Computed values

r2SCAN+rVV10 predicts that C24H16HgMn2N4S6Sb2 (space group P-1) has an elastic constant (C11) of 22.4 GPa, an elastic constant (C12) of 13.8 GPa, an elastic constant (C13) of 9.9 GPa, an elastic constant (C22) of 22.9 GPa, an elastic constant (C23) of 8.8 GPa and an elastic constant (C33) of 47.4 GPa.
r²SCAN predicts that FO3SeTm (space group P2_1/c) has an elastic constant (C11) of 234 GPa, an elastic constant (C12) of 37.8 GPa, an elastic constant (C13) of 33.4 GPa, an elastic constant (C22) of 127 GPa, an elastic constant (C23) of 37.0 GPa and an elastic constant (C33) of 146 GPa.
r2SCAN+rVV10 gives Ba2MnZrSe5 (space group Cmc21) an elastic constant (C11) of 89.7 GPa, an elastic constant (C12) of 26.9 GPa, an elastic constant (C13) of 33.6 GPa, an elastic constant (C22) of 56.9 GPa, an elastic constant (C23) of 31.2 GPa and an elastic constant (C33) of 61.5 GPa.
r2SCAN+rVV10 gives As2BiSe3Y6 (space group C2/m) an elastic constant (C44) of 81.2 GPa, an elastic constant (C55) of 40.8 GPa, an elastic constant (C66) of 37.3 GPa, an elastic constant (C15) of 18.9 GPa, an elastic constant (C25) of -9.8 GPa and an elastic constant (C35) of -7.1 GPa.
r²SCAN gives Ca3Pd2Zn4 (space group C2/m) an elastic constant (C46) of -1.1 GPa.
r2SCAN+U predicts that AlCrIn2O6 (space group R3) has an elastic constant (C15) of -13.7 GPa.
r²SCAN predicts that BaPbZn (space group P6_3/mmc) has an elastic constant (C11) of 78.8 GPa, an elastic constant (C12) of 16.1 GPa, an elastic constant (C13) of 19.3 GPa, an elastic constant (C33) of 47.9 GPa and an elastic constant (C44) of 23.8 GPa.
r²SCAN gives Cu3LaSi (space group I4mm) an elastic constant (C11) of 188 GPa, an elastic constant (C12) of 40.7 GPa, an elastic constant (C13) of 84.9 GPa, an elastic constant (C33) of 135 GPa, an elastic constant (C44) of 28.5 GPa and an elastic constant (C66) of 0.9 GPa.
r²SCAN predicts that CuO5RhSr2 (space group Cmc2_1) has an elastic constant (C11) of 237 GPa, an elastic constant (C12) of 71.5 GPa, an elastic constant (C13) of 86.5 GPa, an elastic constant (C22) of 128 GPa, an elastic constant (C23) of 61.9 GPa and an elastic constant (C33) of 141 GPa.
r²SCAN gives scandium monogermanide (space group Cmcm) an elastic constant (C44) of 79.7 GPa, an elastic constant (C55) of 81.3 GPa and an elastic constant (C66) of 62.4 GPa.
r²SCAN gives In7Mg5Sr (space group Imm2) an elastic constant (C44) of 18.4 GPa, an elastic constant (C55) of 20.5 GPa and an elastic constant (C66) of 17.9 GPa.
r2SCAN+rVV10 predicts that Ba5I3P5 (space group C2/m) has an elastic constant (C46) of -0.4 GPa.
r2SCAN+U+rVV10 gives Cl10CoW2 (space group Cc) an elastic constant (C46) of 1.5 GPa.
r²SCAN predicts that Al4PdY5 (space group P4/mmm) has an elastic constant (C11) of 98.0 GPa, an elastic constant (C12) of 58.6 GPa, an elastic constant (C13) of 59.0 GPa, an elastic constant (C33) of 89.3 GPa, an elastic constant (C44) of 52.6 GPa and an elastic constant (C66) of 63.8 GPa.
r2SCAN+rVV10 gives C2H12Cl2N8O10Sr (space group P-1) an elastic constant (C44) of 6.8 GPa, an elastic constant (C55) of 6.8 GPa, an elastic constant (C66) of 8.7 GPa, an elastic constant (C14) of 2.0 GPa, an elastic constant (C15) of -2.2 GPa and an elastic constant (C16) of -2.2 GPa.
r2SCAN+rVV10 gives germanium disulfide (space group Ibam) an elastic constant (C11) of 13.1 GPa, an elastic constant (C12) of 10.6 GPa, an elastic constant (C13) of -0.5 GPa, an elastic constant (C22) of 14.4 GPa, an elastic constant (C23) of 5.6 GPa and an elastic constant (C33) of 140 GPa.
r²SCAN gives CuS10Ti5 (space group P-1) an elastic constant (C24) of 6.2 GPa, an elastic constant (C25) of -3.7 GPa, an elastic constant (C26) of -3.0 GPa, an elastic constant (C34) of 32.3 GPa, an elastic constant (C35) of 6.7 GPa and an elastic constant (C36) of -1.1 GPa.
r²SCAN gives CuGa5Ir6 (space group Cmmm) an elastic constant (C11) of 392 GPa, an elastic constant (C12) of 170 GPa, an elastic constant (C13) of 195 GPa, an elastic constant (C22) of 388 GPa, an elastic constant (C23) of 190 GPa and an elastic constant (C33) of 363 GPa.
r²SCAN gives IrP2RuSr (space group I-4m2) an elastic constant (C11) of 256 GPa, an elastic constant (C12) of 103 GPa, an elastic constant (C13) of 52.4 GPa, an elastic constant (C33) of 114 GPa, an elastic constant (C44) of 17.3 GPa and an elastic constant (C66) of 131 GPa.
r²SCAN predicts that Mg5MnPt6 (space group Immm) has an elastic constant (C11) of 223 GPa, an elastic constant (C12) of 120 GPa, an elastic constant (C13) of 96.9 GPa, an elastic constant (C22) of 176 GPa, an elastic constant (C23) of 119 GPa and an elastic constant (C33) of 223 GPa.
r²SCAN gives CuMgS4Sn (space group Imma) an elastic constant (C11) of 98.2 GPa, an elastic constant (C12) of 53.8 GPa, an elastic constant (C13) of 56.2 GPa, an elastic constant (C22) of 123 GPa, an elastic constant (C23) of 60.6 GPa and an elastic constant (C33) of 104 GPa.
r2SCAN+U predicts that Mo2O12P3 (space group P1) has an elastic constant (C44) of 63.8 GPa, an elastic constant (C55) of 52.4 GPa, an elastic constant (C66) of 46.8 GPa, an elastic constant (C14) of -8.6 GPa, an elastic constant (C15) of -6.7 GPa and an elastic constant (C16) of -7.5 GPa.
r²SCAN predicts that Co3SiTa2 (space group P6_3/mmc) has an elastic constant (C11) of 473 GPa, an elastic constant (C13) of 177 GPa, an elastic constant (C33) of 478 GPa and an elastic constant (C44) of 104 GPa.
r2SCAN+rVV10 gives Ag2HgS3SiTe (space group Cm) an elastic constant (C46) of -0.9 GPa.